DFT results

Formula; Symmetry; Functional; Result
LaTiPO; P4/nmm; r²SCAN; "La 5d orbital occupancy per atom 1.4; occupied La 5d band center relative to the Fermi level -4.44 eV; La 4f orbital occupancy per atom 0.2; occupied La 4f band center relative to the Fermi level -3.84 eV; Ti 3d orbital occupancy per atom 2.9; occupied Ti 3d band center relative to the Fermi level -1.86 eV"
Cs2LiCmAt6; Fm-3m; r2SCAN+rVV10; "Cs 5p orbital occupancy per atom 6.0; occupied Cs 5p band centre relative to the VBM -7.98 eV; Cm 6d orbital occupancy per atom 1.9; ε_6d − E_VBM (Cm, occupied states) -2.66 eV; Cm 5f orbital occupancy per atom 7.2; ε_5f − E_VBM (Cm, occupied states) -2.93 eV"
K2Hg2TeO6; C2/m; r²SCAN; "Te 5p orbital occupancy per atom 1.3; occupied Te 5p band centre relative to the VBM -5.28 eV; O 2p orbital occupancy per atom 5.1; occupied O 2p band centre relative to the VBM -2.64 eV"
TaVSb4; Cm; r²SCAN; "Ta 5d orbital occupancy per atom 4.3; occupied Ta 5d band center relative to the Fermi level -2.44 eV; V 3d orbital occupancy per atom 4.1; occupied V 3d band center relative to the Fermi level -1.61 eV; Sb 5s orbital occupancy per atom 1.6; occupied Sb 5s band center relative to the Fermi level -9.59 eV"
MgNiRh4Ga2; P4/mmm; r²SCAN; "Ga 4p orbital occupancy per atom 2.3; occupied Ga 4p band center relative to the Fermi level -3.85 eV"
RbCeTe4; P4/nbm; r2SCAN+rVV10; "Rb 4p orbital occupancy per atom 6.0; occupied Rb 4p band centre relative to the VBM -11.57 eV; Ce 5d orbital occupancy per atom 1.9; Ce 4f orbital occupancy per atom 1.2; occupied Ce 4f band centre relative to the VBM -0.19 eV; Te 5s orbital occupancy per atom 1.8"
Th6TcIn2; P-62m; r²SCAN; "In 5s orbital occupancy per atom 1.1; occupied In 5s band center relative to the Fermi level -5.53 eV; In 5p orbital occupancy per atom 2.0; occupied In 5p band center relative to the Fermi level -1.69 eV"
SrIrPdSn2; P4/nmm; r²SCAN; "Ir 5d orbital occupancy per atom 8.3; occupied Ir 5d band center relative to the Fermi level -2.43 eV; Pd 4d orbital occupancy per atom 9.4; occupied Pd 4d band center relative to the Fermi level -3.21 eV; Sn 5s orbital occupancy per atom 1.5; occupied Sn 5s band center relative to the Fermi level -7.76 eV"
Cr4Mn; I4/m; r²SCAN; "Cr 3d orbital occupancy per atom 5.0; occupied Cr 3d band center relative to the Fermi level -2.69 eV; Mn 3d orbital occupancy per atom 5.6; occupied Mn 3d band center relative to the Fermi level -3.53 eV"
NiVSe2; P21/c; r2SCAN+rVV10; "Ni 3d orbital occupancy per atom 8.8; occupied Ni 3d band centre relative to the VBM -2.23 eV; V 3d orbital occupancy per atom 3.9; occupied V 3d band centre relative to the VBM -2.15 eV; Se 4p orbital occupancy per atom 4.5; occupied Se 4p band centre relative to the VBM -3.92 eV"
Ag2HgSnS4; I-42m; r2SCAN+rVV10; "Sn 5p orbital occupancy per atom 1.9; S 3p orbital occupancy per atom 4.8; occupied S 3p band centre relative to the VBM -3.16 eV"
Ca4MgGa3; P4/mmm; r²SCAN; "Ga 4s orbital occupancy per atom 1.6; occupied Ga 4s band center relative to the Fermi level -5.76 eV; Ga 4p orbital occupancy per atom 3.0; occupied Ga 4p band center relative to the Fermi level -1.36 eV"
Mg2CoIrGe2; Ibam; r²SCAN; "Ge 4p orbital occupancy per atom 3.5; occupied Ge 4p band center relative to the Fermi level -3.76 eV"
Zr7Co2Pt2; Imm2; r²SCAN; "Zr 4d orbital occupancy per atom 3.1; occupied Zr 4d band center relative to the Fermi level -1.96 eV; Co 3d orbital occupancy per atom 7.9; occupied Co 3d band center relative to the Fermi level -2.00 eV; Pt 5d orbital occupancy per atom 8.9; occupied Pt 5d band center relative to the Fermi level -4.10 eV"
Na2CuMnF8; Cmmm; r2SCAN+U; "Cu 3d orbital occupancy per atom 9.1; occupied Cu 3d band centre relative to the VBM -2.11 eV; Mn 3d orbital occupancy per atom 4.6; occupied Mn 3d band centre relative to the VBM -3.95 eV; F 2p orbital occupancy per atom 5.6; occupied F 2p band centre relative to the VBM -2.23 eV"
Nb3WMo8; Immm; r²SCAN; "Nb 4d orbital occupancy per atom 4.1; occupied Nb 4d band center relative to the Fermi level -2.49 eV; W 5d orbital occupancy per atom 4.8; occupied W 5d band center relative to the Fermi level -2.78 eV; Mo 4d orbital occupancy per atom 5.2; occupied Mo 4d band center relative to the Fermi level -2.60 eV"
Li11Nb12O36; P1; r²SCAN; "Nb 4d orbital occupancy per atom 2.5; occupied Nb 4d band centre relative to the VBM -3.41 eV; O 2p orbital occupancy per atom 4.9; occupied O 2p band centre relative to the VBM -2.00 eV"
ZrNbGeC; P-3m1; r²SCAN; "Ge 4p orbital occupancy per atom 2.8; occupied Ge 4p band center relative to the Fermi level -2.86 eV; C 2p orbital occupancy per atom 3.2; occupied C 2p band center relative to the Fermi level -3.86 eV"
La5Ir2AgIn2; P4/mbm; r²SCAN; "La 5d orbital occupancy per atom 2.1; occupied La 5d band center relative to the Fermi level -2.23 eV; La 4f orbital occupancy per atom 0.2; occupied La 4f band center relative to the Fermi level -1.99 eV; Ir 5d orbital occupancy per atom 7.9; occupied Ir 5d band center relative to the Fermi level -2.75 eV"
marcasite CrSb2; -; r²SCAN; "Cr 3d orbital occupancy per atom 5.0; occupied Cr 3d band center relative to the Fermi level -1.79 eV; Sb 5s orbital occupancy per atom 1.7; occupied Sb 5s band center relative to the Fermi level -9.16 eV; Sb 5p orbital occupancy per atom 3.4; occupied Sb 5p band center relative to the Fermi level -2.69 eV"
C10H17N3PbS2; P-1; r2SCAN+rVV10; "N 2p orbital occupancy per atom 3.8; occupied N 2p band centre relative to the VBM -6.18 eV; H 1s orbital occupancy per atom 0.6; occupied H 1s band centre relative to the VBM -6.95 eV; Pb 6s orbital occupancy per atom 1.9; occupied Pb 6s band centre relative to the VBM -6.91 eV"
Zr3Cu4Ge2; P-62m; r²SCAN; "Zr 4d orbital occupancy per atom 3.2; occupied Zr 4d band center relative to the Fermi level -2.44 eV; Cu 3d orbital occupancy per atom 9.7; occupied Cu 3d band center relative to the Fermi level -3.39 eV; Ge 4s orbital occupancy per atom 1.4; occupied Ge 4s band center relative to the Fermi level -9.48 eV"
KCuInCl5; C2/c; r2SCAN+rVV10; "K 3p orbital occupancy per atom 6.0; occupied K 3p band centre relative to the VBM -13.24 eV; Cu 3d orbital occupancy per atom 9.8; occupied Cu 3d band centre relative to the VBM -0.50 eV; In 5s orbital occupancy per atom 0.9; occupied In 5s band centre relative to the VBM -7.97 eV"
CsLaTeCl2; Cmcm; r2SCAN+rVV10; "Cs 5p orbital occupancy per atom 6.0; occupied Cs 5p band centre relative to the VBM -7.11 eV; La 5d orbital occupancy per atom 1.7; La 4f orbital occupancy per atom 0.2; occupied La 4f band centre relative to the VBM -1.20 eV; Te 5s orbital occupancy per atom 1.7"
Co2TiIn; P4/mmm; r²SCAN; "Co 3d orbital occupancy per atom 7.9; occupied Co 3d band center relative to the Fermi level -1.92 eV; Ti 3d orbital occupancy per atom 2.9; occupied Ti 3d band center relative to the Fermi level -1.99 eV; In 5s orbital occupancy per atom 1.1; occupied In 5s band center relative to the Fermi level -6.43 eV"
Ti5ZnBi2; I4/mcm; r²SCAN; "Ti 3d orbital occupancy per atom 3.1; occupied Ti 3d band center relative to the Fermi level -1.26 eV; Zn 3d orbital occupancy per atom 9.9; occupied Zn 3d band center relative to the Fermi level -7.06 eV; Bi 6s orbital occupancy per atom 1.6; occupied Bi 6s band center relative to the Fermi level -11.96 eV"
Ti4TaIr5; P4/mmm; r²SCAN; "Ti 3d orbital occupancy per atom 2.8; occupied Ti 3d band center relative to the Fermi level -2.93 eV; Ta 5d orbital occupancy per atom 4.0; occupied Ta 5d band center relative to the Fermi level -2.97 eV; Ir 5d orbital occupancy per atom 7.9; occupied Ir 5d band center relative to the Fermi level -3.65 eV"
C8H12CdCl2N6O6; P-1; r2SCAN+rVV10; "Cd 4d orbital occupancy per atom 10; occupied Cd 4d band centre relative to the VBM -6.57 eV; C 2p orbital occupancy per atom 2.4; occupied C 2p band centre relative to the VBM -5.72 eV; O 2p orbital occupancy per atom 4.6; occupied O 2p band centre relative to the VBM -3.79 eV"
Y3Ga12Al; P4/mmm; r²SCAN; "Y 4d orbital occupancy per atom 2.4; occupied Y 4d band center relative to the Fermi level -2.72 eV; Ga 4s orbital occupancy per atom 1.1; occupied Ga 4s band center relative to the Fermi level -5.94 eV; Ga 4p orbital occupancy per atom 1.9; occupied Ga 4p band center relative to the Fermi level -3.62 eV"
K2Os3NbO12; C2; r²SCAN; "K 3p orbital occupancy per atom 6.0; occupied K 3p band centre relative to the VBM -13.47 eV; Os 5d orbital occupancy per atom 5.1; occupied Os 5d band centre relative to the VBM -5.20 eV; Nb 4d orbital occupancy per atom 2.5; occupied Nb 4d band centre relative to the VBM -4.99 eV"
HfNiPtGa; F-43m; r²SCAN; "Hf 5d orbital occupancy per atom 3.1; occupied Hf 5d band center relative to the Fermi level -3.53 eV; Ni 3d orbital occupancy per atom 8.9; occupied Ni 3d band center relative to the Fermi level -1.87 eV; Pt 5d orbital occupancy per atom 8.8; occupied Pt 5d band center relative to the Fermi level -4.46 eV"
K3UO4; P2/c; r2SCAN+U; "K 3p orbital occupancy per atom 6.0; occupied K 3p band centre relative to the VBM -13.45 eV; U 6d orbital occupancy per atom 1.6; occupied U 6d band centre relative to the VBM -3.51 eV; U 5f orbital occupancy per atom 2.5; occupied U 5f band centre relative to the VBM -1.46 eV"